| Formula | Symmetry | System | Functional | Remark | Result | experiment |
|---|---|---|---|---|---|---|
| C21H15BrO | Cc | - | r²SCAN+rVV10 | - | energy of formation -0.02 eV/atom | - |
| nickel gallium sulfide | C2/m | [010] axis strained by -4.5%, remaining dimensions unchanged | rVV10 | - | highest zone-centre vibration of the computed cell 408.6 cm⁻¹; largest spin moment on one atom 1.160 μB; energy relative to the unstrained cell 16.23 meV/atom; uniaxial stress, positive in tension -5.927 GPa | - |
| GaCr₃ | P4/mmm | - | r²SCAN | - | site moments (Ga) -0.06 μB | - |
| Pt₂NiZnO₆ | Cmmm | - | r²SCAN | - | shear modulus 74 GPa; Young's modulus 201 GPa | - |
| SnCdAg₂STe₃ | Cc | - | mBJ | - | computed band gap 0.43 eV | - |
| NiMn₃ | Pmmn | - | r²SCAN | - | plasma frequency 2.84 eV; rms Fermi velocity 3.79 ×10⁵ m/s; resistivity times mean free path 23.9 ×10⁻¹⁶ Ω m²; lowest plasma frequency 1.45 eV; highest plasma frequency 4.36 eV; resistivity times mean free path along best axis 10.1 ×10⁻¹⁶ Ω m² | - |
| ScBi₂Ba₃O₉ | P3̄m1 | - | r²SCAN | - | field gradient Vzz (Bi) -3.63 ×10²¹ V/m²; field gradient's asymmetry (Bi) 0.00; quadrupole coupling size (Bi) 37.1 MHz; highest NQR line (Bi) 6.18 MHz; field gradient Vzz (Sc) -0.54 ×10²¹ V/m²; field gradient's asymmetry (Sc) 0.00 | - |
| Sr₂Si₃ | Cmcm | - | r²SCAN-L | doubtful: it includes the strain energy of another functional's geometry | energy of formation -0.41 eV/atom | - |
| Mo₃InLiO₈ | P3m1 | Mo-on-In antisite (Mo_In) | r²SCAN with HSE06 band edges | further charges may be stable | unpaired electrons (charge +2) 1; unpaired electrons (charge +1) 2; unpaired electrons (charge 0) 3 | - |
| Al₂Rh₂CoCrTi₂ | P4̄m2 | - | r²SCAN + spin-orbit coupling | - | orbital moments (spins along c, Co) 0.037 μB; orbital moments (spins along a, Co) 0.037 μB | - |
| Au₄Cs₅Br | Immm | - | r²SCAN shifted to the HSE06 gap | - | refractive index at long wavelengths 1.99; electronic permittivity 3.95; refractive index at 589 nm 2.15; birefringence at long wavelengths 0.006; birefringence at 589 nm 0.011; Abbe number 6.6 | - |
| CsMgAs | P4/nmm | - | r²SCAN | - | energy of formation -0.84 eV/atom | - |
| KC₃O₄N₃ | C2/m | - | r²SCAN shifted to the HSE06 gap | - | refractive index at long wavelengths 2.13; electronic permittivity 4.52; refractive index at 589 nm 2.70; birefringence at long wavelengths 1.110; birefringence at 589 nm 2.209; onset of direct absorption at 1 per μm 1.91 eV | - |
| Au/H-terminated diamond(111) stack | - | - | r²SCAN | - | interface energy -0.14 J/m² | - |
| InZn₂Ba₆ | Immm | - | r²SCAN | - | electrons outside the atoms per formula unit 0.40 | - |
| PdCaSrO₃ | C2/m | neutral O monovacancy (V_O), 4i, frac. coords. 0.0 0 0.28, μ_O at the O-rich limit | r²SCAN | - | unrelaxed formation energy 3.78 eV; change of net moment 0.0 μB | - |
| ordered ZnSe₀.₂S₀.₈ | I4̄m2 | H at an interstitial site (Hᵢ), at the chemical potential limit most favorable to the defect | r²SCAN with HSE06 band edges | - | formation energy with Fermi level in mid gap 2.11 eV | - |
| magnesium telluride | Pm3̄n | - | r²SCAN+rVV10 | - | energy above hull 138 meV/atom; cohesive energy 3.05 eV/atom; density 3.04 g/cm³; formation energy with spin-orbit coupling -0.882 eV/atom | MgTe (phase not stated): cohesive energy 2.86 eV per atom (heats of formation); MgTe (wurtzite, P63mc): density 3.85 g/cm³, formation enthalpy -209.2 kJ/mol (298 K) |
| YRbK₂I₆ | R3 | - | SevenNet-l3i5 (machine-learned potential) | without LO-TO splitting | top optical phonon 139 cm-1 | - |
| Ni₅O₈ | R3̄m | for T = 600 K | r²SCAN+U | - | median free path (heat carriers) 30 nm; median speed (heat carriers) 4.0 km/s; median lifetime (heat carriers) 6.5 ps | - |
| Mo₄GaLi₂Rb₃O₁₆ | I4̄2d | - | r²SCAN shifted to the HSE06 gap | - | refractive index at long wavelengths 1.83; electronic permittivity 3.36; refractive index at 589 nm 1.87; birefringence at long wavelengths 0.062; birefringence at 589 nm 0.068; Abbe number 34 | - |
| Ca2VO3 | Immm | - | r²SCAN+U | - | mean electron mass 1.30 m_e | - |
| MgAg₂O₂ | Ibam | - | r²SCAN | - | computed least direct gap 1.35 eV | - |
| C₄H₃BrN₂ | P2₁/c | - | r²SCAN+rVV10 | - | computed least direct gap 3.57 eV | - |